Simulation summary

crystal	symmetry	theory	remark	result
GaInCs$_2$Se$_4$	C2	PET-OMat-S+D3(BJ) (machine-learned potential)	-	unit cell volume (16 atoms) 565.8 Å³
Be2Cd4SeTe5	P3m1	DFT (PBEsol)	-	unit cell volume (12 atoms) 348.1 Å³
InAl$_2$Fe$_9$	P-3m1	DFT (r2SCAN)	-	cell volume V (12 atoms) 152.3 Å³
SnGeSSe	R3m	DFT (PBEsol)	doubtful: it relaxed to a cell whose proportions differ from the given one's by over 8%	unit cell volume (hexagonal axes) 272.1 Å³; number of formula units Z 3; volume per atom 22.67 Å³
Ge2Se5	I41/acd	r²SCAN+rVV10	-	cell volume V 3375 Å³; number of atoms in the cell 112; volume per atom 30.13 Å³
Sn2SSe	Pmn21	DFT-LDA	-	unit cell volume (8 atoms) 194.5 Å³; volume per atom 24.31 Å³
YLaO$_3$	P3m1	DFT (PBE)	-	volume of the unit cell (Z = 1) 76.10 Å³; volume per atom 15.22 Å³
ThRh6SbAs3	P-6m2	DFT (r2SCAN)	-	unit cell volume 182.6 Å³; number of atoms in the cell 11; volume per atom 16.60 Å³
HfMgO$_3$	Pc	DFT (r2SCAN)	-	unit-cell volume (80 atoms) 916.0 Å³; volume per atom 11.45 Å³
TiSiO$_4$	C2/m	DFT (PBEsol)	-	volume of the conventional unit cell (24 atoms) 239.7 Å³
Ta$_2$ScN	I4/mmm	DFT (r2SCAN)	-	volume of the unit cell 360.0 Å³; number of formula units Z 6
V$_2$NbS$_6$	P-31m	rVV10	-	unit cell volume (9 atoms) 167.4 Å³
Cr$_5$O$_{12}$	Pbcn	r²SCAN+U	-	conventional cell volume 960.8 Å³; number of atoms in the cell 68; volume per atom 14.13 Å³
CrWV$_2$Ta$_2$	P4mm	MS1	-	unit cell volume 88.74 Å³; number of atoms in the cell 6
VSrNO$_2$	P4mm	DFT (PBEsol)	-	volume of the conventional unit cell 60.99 Å³; number of formula units Z 1; volume per atom 12.20 Å³
Ti$_2$ZrPb$_3$O$_9$	P4mm	MACE-MPA-0 (machine-learned potential)	-	volume of the unit cell 221.0 Å³; number of formula units Z 1; volume per atom 14.74 Å³
PdYbH$_3$	Pm-3m	DFT (r2SCAN)	-	cell volume 50.35 Å³; number of atoms in the cell 5; volume per atom 10.07 Å³
WTa$_6$Si	Pm-3	optB88-vdW	-	unit-cell volume (Z = 1) 139.0 Å³; volume per atom 17.37 Å³
Ag$_3$ScC	Pm-3m	DFT (PBEsol)	-	unit-cell volume 79.46 Å³; number of atoms in the cell 5; volume per atom 15.89 Å³
Rh$_3$NaO$_6$	Cmcm	DFT (r2SCAN)	-	unit cell volume 529.2 Å³; number of atoms in the cell 40
NaTeF$_5$	Pnma	DFT (r2SCAN)	-	unit cell volume (28 atoms) 422.8 Å³; volume per atom 15.10 Å³
NaAlI4	I-4	DFT (PBEsol)	-	cell volume (Z = 2) 543.3 Å³
Li2WO3(TeO3)	P21/c	DFT (r2SCAN)	-	volume of the unit cell (40 atoms) 488.4 Å³
monoclinic WZnO$_4$	-	MACE-MPA-0+D3(BJ) (machine-learned potential)	-	unit cell volume 136.4 Å³; number of formula units Z 2
AgCuTi$_4$	Cmmm	DFT (PBEsol)	-	volume of the conventional unit cell 189.2 Å³; number of atoms in the cell 12
TiTa2C3	Immm	DFT (r2SCAN)	-	cell volume V (Z = 2) 129.6 Å³
AlBiO$_3$	Cm	DFT-LDA	-	unit-cell volume 114.1 Å³; number of atoms in the cell 10
Hf$_2$ZrPb$_3$O$_9$	P-3m1	r²SCAN+rVV10	-	volume of the conventional unit cell 211.5 Å³; number of formula units Z 1; volume per atom 14.10 Å³
Rb$_2$Zn$_3$Se$_4$O$_{12}$	P2$_1$/c	DFT (r2SCAN)	-	volume of the unit cell (84 atoms) 1488 Å³
Sc3C2	R-3c	DFT (PBEsol)	-	unit cell volume (hexagonal axes) 445.7 Å³; number of formula units Z 6
InHfSc$_2$	P4/mmm	hybrid DFT (HSE06)	-	unit cell volume (Z = 1) 91.88 Å³
cubic double perovskite TaYBa$_2$O$_6$	-	MACE-MPA-0+D3(BJ) (machine-learned potential)	-	unit cell volume 613.0 Å³; number of atoms in the cell 40; volume per atom 15.32 Å³